Simulation summary

DFT (r2SCAN) predicts that HfW$_3$N$_6$ (P6$_3$/mcm) has a total magnetic moment of 0.00 μB per formula unit.
r²SCAN+rVV10 gives Mg$_8$Ru$_5$Os$_3$B$_{32}$ (Pm) a net moment of 0.00 μB/formula unit.
DFT (r2SCAN) gives CeCdTl (P6$_3$/mmc) a magnetic moment of 0.00 μB/formula unit.
DFT (r2SCAN) predicts that CuNiCr$_4$S$_8$ (F$\bar{4}$3m) has a magnetic moment per formula unit of 9.05 μB.
DFT (r2SCAN) gives Ga5Al7O17 (Cm) a net magnetic moment of 0.00 μB/formula unit.
DFT (r2SCAN) predicts that Hf$_2$Se$_3$ (Cc) has a total magnetic moment per formula unit of 0.00 μB.
HSEsol predicts that full-Heusler Co$_2$MnSi has a net moment of 5.03 μB/formula unit.
HSEsol predicts that K$_2$ZnS$_2$ (Ibam) has a magnetic moment of 0.00 μB/formula unit.
r²SCAN+rVV10 gives Cs₂MgSiTe₄ (I4̄2m) a total spin moment of 0.00 μB per formula unit.
r²SCAN+rVV10 gives Y-cesium tin iodide a magnetic moment of 0.00 μB per formula unit.
PBE+U gives Pb$_2$ZnV$_2$O$_8$ (Cmce) a total magnetization per formula unit of 0.00 μ_B.
DFT (r2SCAN) predicts that CaMnFeSi$_2$ (I$\bar{4}$m2) has a net moment per formula unit of 0.00 μB.
r²SCAN+U predicts that SmNiO3 (Pnma) (remark: 4f moments left out) has a total magnetic moment of 1.0 μB/formula unit.
PBEsol+SOC gives NbVF$_6$ (Fm$\bar{3}$m) (remark: not the ground state) a total magnetic moment per formula unit of 2.00 μB.
DFT (r2SCAN) gives NaCo₂ThN₂ (P4₂/nnm) a magnetic moment of 3.0 μB/formula unit.
r²SCAN+rVV10 gives CsRbI$_2$ (P4/mmm) a magnetic moment per formula unit of 0.00 μB.
hybrid DFT (HSE06) predicts that RuInO$_4$ (P2/c) (remark: not the ground state) has a net magnetic moment of 3.0 μB per formula unit.
DFT (r2SCAN) predicts that Er$_2$Te$_4$O$_{11}$ (C2/c) (remark: 4f moments left out) has a net magnetic moment of 0.00 μB per formula unit.
r²SCAN+U gives TlMnF$_6$ (P$\bar{1}$) a magnetic moment of 0.00 μB per formula unit.
r²SCAN+rVV10 gives NaPb$_2$IO$_6$ (P2$_1$/c) a magnetic moment of 0.00 μB/formula unit.
DFT (r2SCAN) predicts that HfZr$_4$VN$_6$ (Pm) has a total spin moment per formula unit of 0.08 μB.
DFT (PBEsol) predicts that FeMnAsCl (Pmm2) (remark: another spin order may be lower) has a total magnetic moment per formula unit of 4.07 μB.
DFT (r2SCAN) gives Ni$_2$Ga$_2$Si (P$\bar{3}$m1) a magnetic moment of 0.00 μB per formula unit.
r²SCAN+rVV10 gives Tl$_4$Ti$_3$S$_{14}$ (C2/c) a magnetic moment of 0.00 μB per formula unit.
DFT (r2SCAN) gives ErAl$_2$Ge$_2$ (P$\bar{3}$m1) (remark: other calculations of this phase find no net moment) a magnetic moment of 2.52 μB/formula unit.
DFT (r2SCAN) gives RbZnBrCl$_2$ (Pnma) a net moment of 0.00 μB/formula unit.
r²SCAN+rVV10 predicts that rubidium hydrogen selenide (Pmc2$_1$) has a magnetic moment per formula unit of 0.00 μB.
r²SCAN+U predicts that Ba$_2$Bi$_2$O$_5$ (P2$_1$/m) has a magnetic moment of 0.00 μB per formula unit.
r²SCAN+U predicts that LaCeLu$_2$O$_6$ (Pmc2$_1$) (remark: the magnetic order is undecided) has a total magnetic moment of 1.0 μB per formula unit.
DFT (r2SCAN) gives Zr$_4$CoN$_2$ (Cmcm) a total magnetization per formula unit of 0.00 μ_B.
HSE12 predicts that MoInO4 (I41md) (remark: another spin order may be lower) has a total magnetic moment per formula unit of 1.00 μB.
r²SCAN+U predicts that Ca2CoGaO5 (P1) has a total spin moment of 0.00 μB per formula unit.